r²SCAN+rVV10 with HSE06 band edges predicts that CdS(110) (F$\bar{4}$3m)/Si$_{2}$CN$_{4}$(100) (Aea2) has a ΔE$_{v}$ (CdS relative to Si$_{2}$CN$_{4}$) of 0.729 eV and a ΔE$_{c}$ (CdS relative to Si$_{2}$CN$_{4}$) of -2.93 eV.

r²SCAN+rVV10 with HSE06 band edges predicts that the Pd$_{5}$B$_{2}$(100) (C2/c)/SnWO$_{4}$(010) (Pnna) contact (remark: this method failed a lab check: a barrier's change between two metals on one substrate) has an n-type Schottky barrier height of 0.17 eV and a p-type Schottky barrier height of 1.61 eV.

r²SCAN gives BaSr$_{3}$Ag [Pm$\bar{3}$m] a shear modulus of 8.9 GPa, a Young modulus of 22.5 GPa, a Poisson ratio of 0.26, a ρ of 3.29 g cm⁻³, a bulk modulus B of 15.8 GPa and an A^U of 0.06.

r²SCAN gives Hf$_{2}$S$_{3}$ [C2/m] a C$_{44}$ of 60.1 GPa, a C$_{55}$ of 67.4 GPa, a C$_{66}$ of 59.9 GPa, a C$_{15}$ of -26.3 GPa, a C$_{25}$ of 24.1 GPa and a C$_{35}$ of -4.3 GPa.

r²SCAN+SOC predicts that electrons in YSi3N5 [P212121] has a peak thermoelectric power factor per relaxation time at room temperature of 15 ×10¹⁰ W/(m K² s) and a peak thermoelectric power factor per relaxation time at 600 K of 16 ×10¹⁰ W/(m K² s).

r²SCAN+rVV10 with HSE06 band edges gives ZnS(110) (F$\bar{4}$3m)/LaAsTe(001) (Pnma) a ΔE$_{v}$ (ZnS relative to LaAsTe) of -2.07 eV and a ΔE$_{c}$ (ZnS relative to LaAsTe) of 0.87 eV.

r²SCAN predicts that Rh$_{2}$GeSb [Pmn2$_{1}$] has an ε″ (interband, 3 eV) of 16 and an ε″ (interband, 5 eV) of 12.

r²SCAN predicts that K$_{2}$Sr$_{3}$Si$_{3}$O$_{10}$ [C2/c] has a formation energy of -3.0 eV atom⁻¹.

r²SCAN+U gives LiMnF$_{3}$ [Pc] a shear modulus of 25 GPa and a Young modulus of 66 GPa.

r²SCAN gives MnPd$_{12}$Ag$_{3}$ [P4/mmm] a Fermi-level density of states of 0.90 per eV per atom.

r²SCAN gives WMo$_{6}$ [I4/mmm] a formation energy of 0.0 eV atom⁻¹.

r²SCAN gives La$_{2}$Ni$_{3}$GaSi$_{4}$ [P$\bar{4}$m2] a mean Bader basin volume V$_{Bader}$ of La of 19.9 Å^3, a mean Bader basin volume V$_{Bader}$ of Ni of 14.8 Å^3, a mean Bader basin volume V$_{Bader}$ of Ga of 15.5 Å^3 and a mean Bader basin volume V$_{Bader}$ of Si of 16.5 Å^3.

r²SCAN+rVV10 with HSE06 band edges predicts that Ir(111) in contact with orthorhombic perovskite-type LaInO$_{3}$(001) has an n-type Schottky barrier height of 1.98 eV.

r²SCAN shifted to the HSE06 gap predicts that Na$_{3}$SiO$_{3}$(OH)·H$_{2}$O [P2$_{1}$/c] has a long-wavelength refractive index of 1.51, an ε$_{∞}$ of 2.28, a real refractive index (589 nm) of 1.52, a birefringence Δn at long wavelengths of 0.023, a birefringence Δn at 589 nm of 0.024 and an Abbe coefficient of 64.

TASK gives AlSCl [P21/m] a theoretical direct band gap of 5.668 eV.

HSE06+SOC gives Ca$_{3}$Rh(CN)$_{3}$ [P6$_{3}$/m] an intrinsic a-axis conductivity normalised by the relaxation time τ at 900 K of 0.0066 ×10¹⁸ per Ω m s and an intrinsic c-axis conductivity normalised by the relaxation time τ at 900 K of 0.0028 ×10¹⁸ per Ω m s.

When PbTiO3 (P4mm) is measured, a = 3.903, c = 4.154 Å (tetragonal perovskite, 293 K) and the density is 7.82 g/cm³ (macedonite, tetragonal perovskite). r²SCAN predicts that tetragonal PbTiO3 [P4mm] has a lattice parameter a of 3.842 Å, a ρ of 7.599 g cm⁻³, a mean NN distance of 1.982 Å and a longest O bond length in the first coordination shell of 1.976 Å.

r²SCAN+rVV10 gives C$_{7}$H$_{11}$MnN$_{2}$O$_{4}$P [P2$_{1}$] a C$_{46}$ of 2.7 GPa.

r²SCAN+U+rVV10 predicts that RbBe$_{2}$MnCl$_{8}$ [P$\bar{1}$] has a convex hull distance ΔE$_{hull}$ of 56 meV atom⁻¹ and a ρ of 2.73 g cm⁻³.

DD-RSH-CAM gives Li on Mg's site in Mg3N2 [Ia-3] (remark: further charges may be stable) a (0/-) defect level above the top of the valence band of 1.33 eV and a (0/-) defect level below the bottom of the conduction band of 2.02 eV.

r²SCAN's bands fitted to HSE06's (with spin-orbit coupling) gives TiS$_{3}$ [P2$_{1}$/m] (temperature: 600, bands: hse06, doping: 21) a HSE06+SOC band gap of the bands used (negative for band overlap) of 1.08 eV.

r²SCAN gives LiMgIrCl6 [P-31c] an Ir–Cl nearest-neighbor distance of 2.36 Å, a Mg–Cl nearest-neighbor distance of 2.49 Å and a Li–Cl nearest-neighbor distance of 2.65 Å.

r²SCAN and r²SCAN+rVV10 predicts that Cs$_{2}$Ag$_{2}$ZrTe$_{4}$ [C222] (remark: signs depend on the cell's orientation) has a linear electro-optic coefficient r$_{41}$ of -0.94 pm/V, a linear electro-optic coefficient r$_{52}$ of -0.88 pm/V and a linear electro-optic coefficient r$_{63}$ of -0.48 pm/V.

r²SCAN predicts that LaNiIn$_{4}$ [Cmcm] has a PDOS(E$_{F}$) of lanthanum 5d orbitals per eV per atom of La of 0.52, a PDOS(E$_{F}$) of lanthanum 4f orbitals per eV per atom of La of 0.11, a PDOS(E$_{F}$) of nickel 3d orbitals per eV per atom of Ni of 0.37, a PDOS(E$_{F}$) of indium 5s orbitals per eV per atom of In of 0.055 and a PDOS(E$_{F}$) of indium 5p orbitals per eV per atom of In of 0.23.

r²SCAN predicts that ordered K$_{0.5}$Na$_{0.5}$Mg$_{0.25}$Zn$_{0.75}$P [Fmm2] has a one-third of the trace of the high-frequency dielectric tensor of 7.043 and an isotropically averaged refractive index n(λ → ∞) of 2.654.

LDA predicts that VNbO$_{4}$ [P$\bar{4}$2$_{1}$m] has a theoretical band-gap energy of 0.0 eV.

Experiment gives AlPO4 (phase not stated) a density of 2.56 g/cm³ (296 K). r²SCAN gives AlPO$_{4}$ [P2$_{1}$] a ρ of 2.20 g cm⁻³, an E$_{hull}$ (compound itself excluded from the hull) of 10 meV atom⁻¹ and a crystal binding energy relative to isolated atoms of 5.91 eV atom⁻¹.

r²SCAN+rVV10 gives orthorhombic SiP2 [Pnma] a C$_{11}$ of 50.5 GPa, a C$_{12}$ of 17.2 GPa, a C$_{13}$ of 12.9 GPa, a C$_{22}$ of 184 GPa, a C$_{23}$ of 8.1 GPa and a C$_{33}$ of 36.3 GPa.

HSE06 predicts that ordered BeSn$_{0.5}$Ge$_{0.5}$P$_{2}$ [I$\bar{4}$] has a theoretical direct gap E$_{g}$^dir of 1.83 eV, a ρ of 3.73 g cm⁻³ and an E$_{hull}$ (compound itself excluded from the hull) of 18 meV atom⁻¹.

r²SCAN gives the (111) facet of PtAlSi [F$\bar{4}$3m] (terminated by Al over Pt) an electron work function of 4.3 eV.

r²SCAN predicts that LiAgPtF$_{6}$ [P$\bar{3}$1c] has a CBM effective mass of 4.70 m_e.

r²SCAN gives Ca$_{2}$Ir$_{2}$In [Immm] a shortest Ir–Ir distance of 2.49 Å, an Ir–In nearest-neighbor distance of 2.72 Å and a Ca–Ir nearest-neighbor distance of 3.06 Å.